When tetragonal FeSn3 [I4_1/acd] is calculated with r2SCAN (remark: metallic, and in good metals electrons carry most of the heat), the bulk over shear modulus is 1.66, the longitudinal sound speed is 3.74 km/s, the transverse sound speed is 2.16 km/s, the mean sound speed is 2.40 km/s, the Debye temperature is 252 K and the minimum lattice thermal conductivity is 0.56 W/(m K).

When cubic Ga7AlAs8 [F-43m] is calculated with r2SCAN, the bulk over shear modulus is 1.54, the longitudinal sound speed is 5.17 km/s, the transverse sound speed is 3.05 km/s, the mean sound speed is 3.38 km/s, the Debye temperature is 355 K and the minimum lattice thermal conductivity is 0.78 W/(m K).

When tetragonal Sr2Sc2O5 [P4/mmm] is calculated with r2SCAN, the bulk over shear modulus is 3.37, the longitudinal sound speed is 6.23 km/s, the transverse sound speed is 2.87 km/s, the mean sound speed is 3.24 km/s, the Debye temperature is 396 K and the minimum lattice thermal conductivity is 1.1 W/(m K).

We ran r2SCAN+rVV10 on monoclinic BiPaS4 [C2/m] and found that its bulk over shear modulus is 1.80, its longitudinal sound speed is 3.05 km/s, its transverse sound speed is 1.72 km/s, its mean sound speed is 1.92 km/s, its Debye temperature is 190 K and its minimum lattice thermal conductivity is 0.40 W/(m K).

We ran r2SCAN on CuTeSe [P213] (remark: metallic, and in good metals electrons carry most of the heat) and found that its bulk over shear modulus is 2.70, its longitudinal sound speed is 3.67 km/s, its transverse sound speed is 1.83 km/s, its mean sound speed is 2.05 km/s, its Debye temperature is 219 K and its minimum lattice thermal conductivity is 0.52 W/(m K).

We ran r2SCAN on FePdAgAu [P4mm] (remark: metallic, and in good metals electrons carry most of the heat) and found that its bulk over shear modulus is 3.42, its longitudinal sound speed is 4.01 km/s, its transverse sound speed is 1.84 km/s, its mean sound speed is 2.07 km/s, its Debye temperature is 247 K and its minimum lattice thermal conductivity is 0.69 W/(m K).

We ran r2SCAN on rhombohedral Ba3SrIrO6 [R-3c] and found that its bulk over shear modulus is 2.18, its longitudinal sound speed is 4.72 km/s, its transverse sound speed is 2.52 km/s, its mean sound speed is 2.82 km/s, its Debye temperature is 327 K and its minimum lattice thermal conductivity is 0.83 W/(m K).

When monoclinic Ca2V3O8 [C2/m] is calculated with r2SCAN+U, the bulk over shear modulus is 2.29, the longitudinal sound speed is 7.37 km/s, the transverse sound speed is 3.88 km/s, the mean sound speed is 4.33 km/s, the Debye temperature is 563 K and the minimum lattice thermal conductivity is 1.6 W/(m K).

We ran r2SCAN on tetragonal Tm2Os3Ga10 [P4/mbm] (remark: metallic, and in good metals electrons carry most of the heat) and found that its bulk over shear modulus is 1.64, its longitudinal sound speed is 4.90 km/s, its transverse sound speed is 2.84 km/s, its mean sound speed is 3.15 km/s, its Debye temperature is 370 K and its minimum lattice thermal conductivity is 0.91 W/(m K).

We ran r2SCAN on monoclinic Ba2Pd6GaSi [C2/m] (remark: metallic, and in good metals electrons carry most of the heat) and found that its bulk over shear modulus is 3.53, its longitudinal sound speed is 3.87 km/s, its transverse sound speed is 1.75 km/s, its mean sound speed is 1.98 km/s, its Debye temperature is 212 K and its minimum lattice thermal conductivity is 0.53 W/(m K).

When tetragonal YNiRhSi2 [I-4m2] is calculated with r2SCAN (remark: metallic, and in good metals electrons carry most of the heat), the bulk over shear modulus is 1.91, the longitudinal sound speed is 6.30 km/s, the transverse sound speed is 3.50 km/s, the mean sound speed is 3.89 km/s, the Debye temperature is 464 K and the minimum lattice thermal conductivity is 1.2 W/(m K).

We ran r2SCAN+rVV10 on monoclinic AgHg2InS4 [Cm] and found that its bulk over shear modulus is 4.30, its longitudinal sound speed is 3.41 km/s, its transverse sound speed is 1.44 km/s, its mean sound speed is 1.63 km/s, its Debye temperature is 166 K and its minimum lattice thermal conductivity is 0.41 W/(m K).